compound, symmetry, system, method, result
Hg2Cd3S4Se, "R3m, #160", -, DD-RSH-CAM+SOC, computed band gap 1.2 eV
AlGa3O6, "P-1, #2", "gallium-site silicon (SiGa), Wyckoff position 2i (0.11, 0.18, 0.7), at the chemical potential limit that most favours the defect", r²SCAN with HSE06 band edges, formation energy with Fermi level at valence band top (charge +1) -3.14 eV; formation energy with Fermi level at valence band top (charge 0) 1.45 eV